{"formula": "Rh6ScGe4", "sg": "P-6m2", "xc": "r²SCAN", "energy above hull (E_hull) [meV atom⁻¹]": 0.0, "atomization energy per atom [eV/atom]": 5.46, "density of states at the Fermi energy [per eV per atom]": 0.36, "bare Sommerfeld coefficient [mJ/(mol K²)]": 9.2, "density ρ [g/cc]": 9.55}
{"formula": "Ir4RuFe", "sg": "Pmmm", "xc": "r²SCAN", "energy above hull (E_hull) [meV atom⁻¹]": 58, "atomization energy per atom [eV/atom]": 6.61, "density of states at the Fermi energy [per eV per atom]": 0.89, "bare Sommerfeld coefficient [mJ/(mol K²)]": 12.54, "density ρ [g/cc]": 18.59, "formation enthalpy with spin-orbit coupling [eV/atom]": -0.046}
{"formula": "AuMg23Y6", "sg": "Fm-3m", "xc": "r²SCAN", "energy above hull (E_hull) [meV atom⁻¹]": 9, "atomization energy per atom [eV/atom]": 2.39, "density of states at the Fermi energy [per eV per atom]": 0.75, "bare Sommerfeld coefficient [mJ/(mol K²)]": 53.4, "density ρ [g/cc]": 2.91, "formation enthalpy with spin-orbit coupling [eV/atom]": -0.141}
{"formula": "Y3Au4Ge4", "sg": "Immm", "xc": "r²SCAN", "energy above hull (E_hull) [meV atom⁻¹]": 32, "atomization energy per atom [eV/atom]": 4.51, "density of states at the Fermi energy [per eV per atom]": 0.20, "bare Sommerfeld coefficient [mJ/(mol K²)]": 5.3, "density ρ [g/cc]": 10.12, "formation enthalpy with spin-orbit coupling [eV/atom]": -0.747}
{"formula": "AuNb2B2", "sg": "Cmmm", "xc": "r²SCAN", "energy above hull (E_hull) [meV atom⁻¹]": 89, "atomization energy per atom [eV/atom]": 6.32, "density of states at the Fermi energy [per eV per atom]": 0.35, "bare Sommerfeld coefficient [mJ/(mol K²)]": 4.10, "density ρ [g/cc]": 10.56, "formation enthalpy with spin-orbit coupling [eV/atom]": -0.603}
{"formula": "Pu2BaO4", "sg": "Fd-3m", "xc": "r²SCAN", "energy above hull (E_hull) [meV atom⁻¹]": 0.0, "atomization energy per atom [eV/atom]": 6.09, "density of states at the Fermi energy [per eV per atom]": 0.04, "bare Sommerfeld coefficient [mJ/(mol K²)]": 0.63, "density ρ [g/cc]": 8.50, "formation enthalpy with spin-orbit coupling [eV/atom]": -3.228}
{"formula": "Ba3Mg3Zn8", "sg": "Immm", "xc": "r²SCAN", "energy above hull (E_hull) [meV atom⁻¹]": 53, "atomization energy per atom [eV/atom]": 1.80, "density of states at the Fermi energy [per eV per atom]": 0.47, "bare Sommerfeld coefficient [mJ/(mol K²)]": 15.4, "density ρ [g/cc]": 5.03}
{"formula": "PtOsLa2P2O2", "sg": "P-4m2", "xc": "r²SCAN", "energy above hull (E_hull) [meV atom⁻¹]": 40, "atomization energy per atom [eV/atom]": 6.35, "density of states at the Fermi energy [per eV per atom]": 0.28, "bare Sommerfeld coefficient [mJ/(mol K²)]": 5.20, "density ρ [g/cc]": 8.96, "formation enthalpy with spin-orbit coupling [eV/atom]": -2.078}
{"formula": "Pu3AgK4Se8", "sg": "R-3m", "xc": "r2SCAN+rVV10", "energy above hull (E_hull) [meV atom⁻¹]": 45, "atomization energy per atom [eV/atom]": 3.98, "density of states at the Fermi energy [per eV per atom]": 0.67, "bare Sommerfeld coefficient [mJ/(mol K²)]": 25.1, "density ρ [g/cc]": 5.87, "formation enthalpy with spin-orbit coupling [eV/atom]": -1.511}
{"formula": "In3Au4Sr2", "sg": "Cmce", "xc": "r²SCAN", "energy above hull (E_hull) [meV atom⁻¹]": 53, "atomization energy per atom [eV/atom]": 3.33, "density of states at the Fermi energy [per eV per atom]": 0.36, "bare Sommerfeld coefficient [mJ/(mol K²)]": 7.56, "density ρ [g/cc]": 9.97, "formation enthalpy with spin-orbit coupling [eV/atom]": -0.615}
{"formula": "La4ScMg3", "sg": "P4/mmm", "xc": "r²SCAN", "energy above hull (E_hull) [meV atom⁻¹]": 33, "atomization energy per atom [eV/atom]": 3.17, "density of states at the Fermi energy [per eV per atom]": 1.06, "bare Sommerfeld coefficient [mJ/(mol K²)]": 20.00, "density ρ [g/cc]": 4.44}
{"formula": "InIr2Y2", "sg": "Immm", "xc": "r²SCAN", "energy above hull (E_hull) [meV atom⁻¹]": 0.0, "atomization energy per atom [eV/atom]": 5.83, "density of states at the Fermi energy [per eV per atom]": 0.67, "bare Sommerfeld coefficient [mJ/(mol K²)]": 7.90, "density ρ [g/cc]": 10.46, "formation enthalpy with spin-orbit coupling [eV/atom]": -0.840}
{"formula": "SnInZr", "sg": "Cmcm", "xc": "r²SCAN", "energy above hull (E_hull) [meV atom⁻¹]": 6, "atomization energy per atom [eV/atom]": 4.20, "density of states at the Fermi energy [per eV per atom]": 0.46, "bare Sommerfeld coefficient [mJ/(mol K²)]": 3.24, "density ρ [g/cc]": 7.91, "formation enthalpy with spin-orbit coupling [eV/atom]": -0.423}
{"formula": "Ba3In2", "sg": "C2/c", "xc": "r²SCAN", "energy above hull (E_hull) [meV atom⁻¹]": 0.0, "atomization energy per atom [eV/atom]": 2.69, "density of states at the Fermi energy [per eV per atom]": 0.68, "bare Sommerfeld coefficient [mJ/(mol K²)]": 8.00, "density ρ [g/cc]": 5.06}
{"formula": "Cu2AgBaCl6", "sg": "P-1", "xc": "r2SCAN+U+rVV10", "energy above hull (E_hull) [meV atom⁻¹]": 116, "density of states at the Fermi energy [per eV per atom]": 0.42, "bare Sommerfeld coefficient [mJ/(mol K²)]": 9.9, "density ρ [g/cc]": 3.68}
{"formula": "La2Ga", "sg": "Pnma", "xc": "r²SCAN", "energy above hull (E_hull) [meV atom⁻¹]": 4, "atomization energy per atom [eV/atom]": 4.06, "density of states at the Fermi energy [per eV per atom]": 0.62, "bare Sommerfeld coefficient [mJ/(mol K²)]": 4.41, "density ρ [g/cc]": 6.51}
{"formula": "Pt4MnLa2Si3", "sg": "P-4m2", "xc": "r²SCAN", "energy above hull (E_hull) [meV atom⁻¹]": 9, "atomization energy per atom [eV/atom]": 5.89, "density of states at the Fermi energy [per eV per atom]": 0.44, "bare Sommerfeld coefficient [mJ/(mol K²)]": 10.3, "density ρ [g/cc]": 10.67, "formation enthalpy with spin-orbit coupling [eV/atom]": -1.100}
{"formula": "NiMnYGe2", "sg": "I-4m2", "xc": "r²SCAN", "energy above hull (E_hull) [meV atom⁻¹]": 3, "atomization energy per atom [eV/atom]": 4.60, "density of states at the Fermi energy [per eV per atom]": 0.33, "bare Sommerfeld coefficient [mJ/(mol K²)]": 3.90, "density ρ [g/cc]": 6.83}
{"formula": "ZnCaBa4", "sg": "P4/mmm", "xc": "r²SCAN", "energy above hull (E_hull) [meV atom⁻¹]": 16, "atomization energy per atom [eV/atom]": 2.02, "density of states at the Fermi energy [per eV per atom]": 0.83, "bare Sommerfeld coefficient [mJ/(mol K²)]": 11.76, "density ρ [g/cc]": 3.56}
{"formula": "RuMgLa", "sg": "Cmce", "xc": "r²SCAN", "energy above hull (E_hull) [meV atom⁻¹]": 0.0, "atomization energy per atom [eV/atom]": 4.22, "density of states at the Fermi energy [per eV per atom]": 0.67, "bare Sommerfeld coefficient [mJ/(mol K²)]": 4.71, "density ρ [g/cc]": 6.07}
{"formula": "Co2YGeP", "sg": "I4mm", "xc": "r²SCAN", "energy above hull (E_hull) [meV atom⁻¹]": 0.0, "atomization energy per atom [eV/atom]": 4.98, "density of states at the Fermi energy [per eV per atom]": 0.43, "bare Sommerfeld coefficient [mJ/(mol K²)]": 5.00, "density ρ [g/cc]": 7.00}
{"formula": "La3Ni4Al4", "sg": "I-43m", "xc": "r²SCAN", "energy above hull (E_hull) [meV atom⁻¹]": 72, "atomization energy per atom [eV/atom]": 4.56, "density of states at the Fermi energy [per eV per atom]": 0.53, "bare Sommerfeld coefficient [mJ/(mol K²)]": 13.6, "density ρ [g/cc]": 5.96}
{"formula": "Zn3Pt2Sc4", "sg": "P-3m1", "xc": "r²SCAN", "energy above hull (E_hull) [meV atom⁻¹]": 38, "atomization energy per atom [eV/atom]": 4.34, "density of states at the Fermi energy [per eV per atom]": 0.63, "bare Sommerfeld coefficient [mJ/(mol K²)]": 13.32, "density ρ [g/cc]": 7.83, "formation enthalpy with spin-orbit coupling [eV/atom]": -0.790}
{"formula": "Mn4YCa3O12", "sg": "Pm", "xc": "r2SCAN+U", "energy above hull (E_hull) [meV atom⁻¹]": 2, "density of states at the Fermi energy [per eV per atom]": 0.11, "bare Sommerfeld coefficient [mJ/(mol K²)]": 5.4, "density ρ [g/cc]": 4.87}